Calculated properties

| Formula | Symmetry | Method | Result |
|---|---|---|---|
| TaPt8Zn2 intermetallic | #12 | DFT-r2SCAN | interband imaginary permittivity ε″ at 3 eV 20; interband imaginary permittivity ε″ at 5 eV 7.0 |
| Ta15Ru intermetallic | #221 | DFT-r2SCAN | interband imaginary permittivity ε″ at 0.5 eV 74; interband imaginary permittivity ε″ at 0.75 eV 27; interband imaginary permittivity ε″ at 1 eV 15; interband imaginary permittivity ε″ at 1.25 eV 13; interband imaginary permittivity ε″ at 1.5 eV 14; interband imaginary permittivity ε″ at 2 eV 14 |
| Ca2IrPt3Si4 (calcium iridium platinum silicide) | #115 | DFT-r2SCAN | interband imaginary permittivity ε″ at 3 eV 7.8; interband imaginary permittivity ε″ at 5 eV 6.6 |
| MgAuGa2 | Cmcm | DFT-r2SCAN | interband imaginary permittivity ε″ at 3 eV 19; interband imaginary permittivity ε″ at 5 eV 3.6 |
| TiTa2Mo | P4/mmm | DFT-r2SCAN | interband imaginary permittivity ε″ at 0.5 eV 149; interband imaginary permittivity ε″ at 0.75 eV 57; interband imaginary permittivity ε″ at 1 eV 27; interband imaginary permittivity ε″ at 1.25 eV 20; interband imaginary permittivity ε″ at 1.5 eV 24; interband imaginary permittivity ε″ at 2 eV 19 |
| AgCuIrMg3Y3 | #174 | DFT-r2SCAN | interband imaginary permittivity ε″ at 0.5 eV 86; interband imaginary permittivity ε″ at 0.75 eV 62; interband imaginary permittivity ε″ at 1 eV 38; interband imaginary permittivity ε″ at 1.25 eV 21; interband imaginary permittivity ε″ at 1.5 eV 22; interband imaginary permittivity ε″ at 2 eV 16 |
| Hf2ZnGe2 (hafnium zinc germanide) | #12 | DFT-r2SCAN | interband imaginary permittivity ε″ at 3 eV 17; interband imaginary permittivity ε″ at 5 eV 12 |
| Sr2Ag3GaAl4 intermetallic | #115 | DFT-r2SCAN | interband imaginary permittivity ε″ at 0.5 eV 99; interband imaginary permittivity ε″ at 0.75 eV 43; interband imaginary permittivity ε″ at 1 eV 22; interband imaginary permittivity ε″ at 1.25 eV 17; interband imaginary permittivity ε″ at 1.5 eV 17; interband imaginary permittivity ε″ at 2 eV 20 |
| Sc6Ga2Al intermetallic | #189 | DFT-r2SCAN | interband imaginary permittivity ε″ at 3 eV 9.6; interband imaginary permittivity ε″ at 5 eV 5.7 |
| BaRh2Ga | R-3m | DFT-r2SCAN | interband imaginary permittivity ε″ at 3 eV 12; interband imaginary permittivity ε″ at 5 eV 2.9 |
| Ni2PtCu intermetallic | #119 | DFT-r2SCAN | interband imaginary permittivity ε″ at 3 eV 11; interband imaginary permittivity ε″ at 5 eV 5.2 |
| BaMg2Zn2Ge2 (barium magnesium zinc germanide) | #166 | DFT-r2SCAN | interband imaginary permittivity ε″ at 3 eV 22; interband imaginary permittivity ε″ at 5 eV 5.1 |
| Ba2MgZn3Ga4 intermetallic | #115 | DFT-r2SCAN | interband imaginary permittivity ε″ at 3 eV 12; interband imaginary permittivity ε″ at 5 eV 5.1 |
| AuCu2S4Si | #121 | DFT-r2SCAN | interband imaginary permittivity ε″ at 3 eV 2.9; interband imaginary permittivity ε″ at 5 eV 9.1 |
| Ta2VRu | P4/mmm | DFT-r2SCAN | interband imaginary permittivity ε″ at 3 eV 22; interband imaginary permittivity ε″ at 5 eV 14 |
| Au2Zn7 intermetallic | #164 | DFT-r2SCAN | interband imaginary permittivity ε″ at 0.5 eV 38; interband imaginary permittivity ε″ at 0.75 eV 23; interband imaginary permittivity ε″ at 1 eV 35; interband imaginary permittivity ε″ at 1.25 eV 44; interband imaginary permittivity ε″ at 1.5 eV 39; interband imaginary permittivity ε″ at 2 eV 27 |
| ScMgIn2 intermetallic | #123 | DFT-r2SCAN | interband imaginary permittivity ε″ at 3 eV 12; interband imaginary permittivity ε″ at 5 eV 7.8 |
| Mg2Cu2Ga intermetallic | #71 | DFT-r2SCAN | interband imaginary permittivity ε″ at 0.5 eV 46; interband imaginary permittivity ε″ at 0.75 eV 64; interband imaginary permittivity ε″ at 1 eV 39; interband imaginary permittivity ε″ at 1.25 eV 26; interband imaginary permittivity ε″ at 1.5 eV 18; interband imaginary permittivity ε″ at 2 eV 8.5 |
| TiPt6Al intermetallic | #123 | DFT-r2SCAN | interband imaginary permittivity ε″ at 3 eV 22; interband imaginary permittivity ε″ at 5 eV 5.8 |
| CaMgGa6 intermetallic | #25 | DFT-r2SCAN | interband imaginary permittivity ε″ at 0.5 eV 60; interband imaginary permittivity ε″ at 0.75 eV 59; interband imaginary permittivity ε″ at 1 eV 61; interband imaginary permittivity ε″ at 1.25 eV 47; interband imaginary permittivity ε″ at 1.5 eV 37; interband imaginary permittivity ε″ at 2 eV 30 |
| La3SnO (lanthanum tin oxide) | #12 | r2SCAN+rVV10 | interband imaginary permittivity ε″ at 3 eV 11; interband imaginary permittivity ε″ at 5 eV 6.2 |
| Au2CaCuIn3Y2 | #38 | DFT-r2SCAN | interband imaginary permittivity ε″ at 0.5 eV 26; interband imaginary permittivity ε″ at 0.75 eV 27; interband imaginary permittivity ε″ at 1 eV 45; interband imaginary permittivity ε″ at 1.25 eV 44; interband imaginary permittivity ε″ at 1.5 eV 27; interband imaginary permittivity ε″ at 2 eV 19 |
| BaAu6Sn4 intermetallic | #174 | DFT-r2SCAN | interband imaginary permittivity ε″ at 3 eV 11; interband imaginary permittivity ε″ at 5 eV 4.8 |
| YNbC2 (yttrium niobium carbide) | #62 | DFT-r2SCAN | interband imaginary permittivity ε″ at 3 eV 11; interband imaginary permittivity ε″ at 5 eV 8.9 |